formula	symmetry	functional	remark	result
MnFe3B4	C2/m	PBEsol	-	unit-cell volume 250.1 Å³; number of atoms in the cell 32
ordered Hf0.25Zr0.75P	Pm-3m	r2SCAN+rVV10+SOC	-	cell volume 145.6 Å³; number of atoms in the cell 8
MnOsSi4	P4/mmm	HSE06	-	unit cell volume (6 atoms) 81.23 Å³
Pt4Cu3	C2/m	r²SCAN	-	unit cell volume (Z = 2) 192.9 Å³
MnAlSb2O6	P1	r2SCAN+rVV10	-	unit cell volume 286.6 Å³; number of formula units Z 2
BaHfSnTe5	Pm	r²SCAN	-	unit cell volume 2361 Å³; number of formula units Z 8
SrCaAg2	P4/mmm	PBEsol	-	conventional cell volume (4 atoms) 104.5 Å³
Hf3S5Se	P3m1	PET-OMat-S+D3(BJ) (machine-learned potential)	-	cell volume V (9 atoms) 197.7 Å³
AlB2N3	P63mc	PBEsol	-	conventional cell volume (Z = 2) 88.67 Å³
barium manganite (BaMnO3)	P63cm	r2SCAN+U	-	cell volume V (30 atoms) 413.7 Å³
KFeMo2O8	P-3m1	r²SCAN	-	unit cell volume 197.4 Å³; number of formula units Z 1; volume per atom 16.45 Å³
TiV3Mo2C3	P3m1	optPBE-vdW	-	unit-cell volume (9 atoms) 106.8 Å³
La3Ge3I2	C2/m	r2SCAN+rVV10	-	unit cell volume 944.3 Å³; number of atoms in the cell 32
SbNbO4	Cmc21	HSE06	-	volume of the conventional unit cell (24 atoms) 333.7 Å³
K2BrClF8	Immm	r²SCAN	-	unit cell volume (Z = 2) 380.2 Å³
AlSbSe	P21/m	rev-vdW-DF2	-	cell volume (6 atoms) 175.1 Å³; volume per atom 29.19 Å³
cubic tin(II) telluride	-	PBE	-	unit cell volume (Z = 4) 263.7 Å³
LuYO3	C2/m	r²SCAN	-	conventional cell volume (Z = 4) 263.3 Å³; volume per atom 13.16 Å³
NaLi3I4	P21	r2SCAN+rVV10	-	volume of the unit cell 552.2 Å³; number of formula units Z 2
Cr2Sn	I4/mmm	r²SCAN	-	unit cell volume 85.20 Å³; number of atoms in the cell 6
FLiBe (Li2BeF4)	R-3	SCAN	-	unit cell volume (hexagonal axes) 1338 Å³; number of atoms in the cell 126
LiFeTi2O6	R3	r²SCAN	not the ground state	conventional cell volume (hexagonal axes, Z = 3) 301.3 Å³; volume per atom 10.04 Å³
HfZr4	Immm	r²SCAN	-	cell volume V 229.1 Å³; number of formula units Z 2; volume per atom 22.91 Å³
Fe3Ge	Fm-3m	HSE06	-	cell volume V 203.1 Å³; number of atoms in the cell 16
barium sulfate (BaSO4)	Cmcm	LDA	-	conventional cell volume (24 atoms) 382.7 Å³
zirconium ditelluride (ZrTe2)	Cmc21	LDA	-	volume of the unit cell 350.6 Å³; number of atoms in the cell 12; volume per atom 29.22 Å³
Ca6Sn3S10	I-4m2	r²SCAN	-	volume of the unit cell (Z = 2) 928.7 Å³
V2S3	R-3c	PBEsol	-	conventional cell volume (hexagonal axes, Z = 6) 452.4 Å³
Ag2SiSe3	P21/c	PBEsol	-	unit cell volume 557.9 Å³; number of formula units Z 4
MnZn5	Cmmm	LDA	-	cell volume (12 atoms) 153.3 Å³; volume per atom 12.78 Å³
t-zirconium dioxide	-	r²SCAN	-	volume of the conventional unit cell 67.78 Å³; number of formula units Z 2
Ti2Mn2Rh2AlGe	P-4m2	HSE06	-	cell volume 105.5 Å³; number of atoms in the cell 8